According to HISS, ZnAlGaSe2STe (P1) has a unit cell volume (Z = 1) of 174.3 Å³.
According to PET-OMat-S (machine-learned potential), rock-salt AlP has a conventional cell volume (8 atoms) of 129.8 Å³ and a volume per atom of 16.22 Å³.
According to GGA-PBEsol, HfSnO4 (Cmmm) has a conventional cell volume of 148.3 Å³ and a number of formula units Z of 2.
According to r2SCAN meta-GGA, Zr6CO2 (P-31m) has a unit-cell volume (Z = 1) of 146.2 Å³.
At the r2SCAN+rVV10 level, hexagonal Mo3Te5 (P63/mmc, #194) shows a unit cell volume (16 atoms) of 393.4 Å³ and a volume per atom of 24.59 Å³.
According to r2SCAN meta-GGA, YZrAsS (P4/nmm) has a volume of the unit cell of 166.6 Å³ and a number of formula units Z of 2.
According to r2SCAN+rVV10, SiP (Cm) has a cell volume V of 164.5 Å³ and a number of formula units Z of 4.
According to HSE06 hybrid DFT, tetragonal AgAlSnSe4 (I-4, #82) has a cell volume (Z = 2) of 387.6 Å³.
According to MS-PBEl, hexagonal CaCu3B2 (P6/mmm, #191) has a unit-cell volume (Z = 1) of 72.49 Å³.
According to r2SCAN+rVV10, C9H12ClN3O4 (P-1) has a unit cell volume (58 atoms) of 518.5 Å³.
According to HSE06 hybrid DFT, AgBi2Cu3O7 (P2/m) has a volume of the conventional unit cell of 347.4 Å³, a number of formula units Z of 2 and a volume per atom of 13.36 Å³.
At the GGA-PBEsol level, monoclinic RbVP2O8 (C2/m, #12) shows a conventional cell volume of 349.7 Å³ and a number of formula units Z of 2.
According to HSE06 hybrid DFT, trigonal W5VN6 (P3m1, #156) has a cell volume of 136.2 Å³ and a number of formula units Z of 1.
At the MACE-MPA-0 (machine-learned potential) level, hexagonal Pd3Cu (P63/mmc, #194) shows a unit cell volume of 118.0 Å³ and a number of atoms in the cell of 8.
According to PBE+U, CaVF7 (P21/m) has a unit cell volume (18 atoms) of 232.9 Å³ and a volume per atom of 12.94 Å³.
According to PET-MAD-S 1.6 (machine-learned potential), orthorhombic VTa2NbC4 (Cmmm, #65) has a unit cell volume (16 atoms) of 170.3 Å³.
According to r2SCAN meta-GGA, orthorhombic NbMoAuAl5 (Pmm2, #25) has a cell volume (8 atoms) of 124.6 Å³.
According to r2SCAN meta-GGA, Zr2Pd3 (Cmcm) has a conventional cell volume of 355.8 Å³ and a number of formula units Z of 4.
According to r2SCAN+rVV10, monoclinic Cs2MgHf2Te6 (C2/m, #12) has a unit cell volume of 821.0 Å³, a number of formula units Z of 2 and a volume per atom of 37.32 Å³.
According to EAM (force field), rhombohedral CoCu3 (R-3m, #166) has a volume of the conventional unit cell (hexagonal axes) of 139.8 Å³, a number of atoms in the cell of 12 and a volume per atom of 11.65 Å³.
According to r2SCAN meta-GGA, danburite (CaSi2B2O8) has a unit cell volume of 545.5 Å³, a number of formula units Z of 4 and a volume per atom of 10.49 Å³.
At the DFT-LDA level, Ba6Ge25 clathrate shows a unit-cell volume (Z = 4) of 2950 Å³.
According to r2SCANh, Li2ZnSi2Te2Se4 (Fdd2) has a volume of the unit cell (88 atoms) of 2254 Å³.
At the GGA-PBEsol level, orthorhombic CoPt2Ni (Pmmm, #47) shows a cell volume V of 51.49 Å³ and a number of formula units Z of 1.
According to PET-OMat-S (machine-learned potential), trigonal VTaNbC3 (P-3m1, #164) has a cell volume V of 127.2 Å³, a number of formula units Z of 2 and a volume per atom of 10.60 Å³.
According to PET-MAD-S 1.6 (machine-learned potential), CsSnClI2 (Pmmm) has a unit-cell volume (5 atoms) of 211.5 Å³ and a volume per atom of 42.29 Å³.
At the GGA-PBEsol level, monoclinic Ni4SiGe3 (P21/m, #11) shows a unit cell volume of 204.5 Å³ and a number of formula units Z of 2.
At the r2SCAN+rVV10 level, Cs2TeSe (Imm2) shows a unit-cell volume of 419.0 Å³, a number of formula units Z of 2 and a volume per atom of 52.38 Å³.
According to r2SCAN meta-GGA, tetragonal La5Ge3 (I4/mcm, #140) has a unit-cell volume (Z = 4) of 933.4 Å³.
At the GGA-PBEsol level, tetragonal GaAsS4 (I-4, #82) shows a volume of the unit cell (12 atoms) of 279.1 Å³.
According to r2SCAN+rVV10, orthorhombic BaReO3Cl3 (Pmn21, #31) has a cell volume V (Z = 2) of 347.8 Å³ and a volume per atom of 21.74 Å³.
At the r2SCAN+rVV10 level, monoclinic Bi24TcSb7Se48 (Cm, #8) shows a unit-cell volume of 4664 Å³ and a number of formula units Z of 2.